ilmenite-type MgSiO3 was studied in DFT (LDA), where its volume of the conventional unit cell (hexagonal axes) equals 257.6 Å³, its number of atoms in the cell equals 30 and its volume per atom equals 8.588 Å³.
AlNiLa3S7 [P63, #173] was studied in DFT-r2SCAN, where its cell volume (24 atoms) equals 546.5 Å³.
InSr11Sb9 [Iba2, #45] was studied in r2SCAN+rVV10, where its volume of the unit cell (Z = 4) equals 2866 Å³.
Within optPBE-vdW, Ga3NiIr2Ti3 [P-62m, #189] is found to have a unit cell volume of 134.6 Å³ and a number of atoms in the cell of 9.
MoCrN2 [Pmm2, #25] was studied in DFT-PBE, where its cell volume equals 36.77 Å³, its number of formula units Z equals 1 and its volume per atom equals 9.192 Å³.
Within r2SCAN-L, CaPt2ZnGa [P4/nmm] is found to have a volume of the conventional unit cell of 186.9 Å³ and a number of formula units Z of 2.
Within r2SCAN+rVV10, HfUS4 [Imma, #74] is found to have a conventional cell volume of 627.1 Å³, a number of formula units Z of 4 and a volume per atom of 26.13 Å³.
CuPN2 [I-42d] was studied in DFT-HSE06, where its volume of the unit cell (Z = 4) equals 153.6 Å³.
VLi3O4 [P-43m, #215] was studied in DFT-PBEsol, where its cell volume V equals 83.86 Å³ and its number of formula units Z equals 1.
AsSBr [P-1, #2] was studied in rVV10, where its unit cell volume equals 155.3 Å³ and its number of formula units Z equals 2.
UNaN4 [R-3m, #166] was studied in DFT-r2SCAN, where its volume of the unit cell (hexagonal axes) equals 237.3 Å³ and its number of atoms in the cell equals 18.
Within MACE-MPA-0 (machine-learned potential), Li2YSbS4 [I-4m2] is found to have a unit cell volume (Z = 2) of 329.6 Å³.